Within AM05, a chromium-for-silicon substitution in L12 Ni3Si (1/8 substitution) (remark: doubtful: it includes the strain energy of another functional's geometry) is found to have a substitution energy of 2.54 eV.

Within r²SCAN+SOC, Ti substituting for Nb (next to 4 Ge, 4 Nb, 4 Ni and 1 Si) in Nb2Ni2GeSi in P4mm (1 in 8) is found to have a substitution energy of -0.31 eV.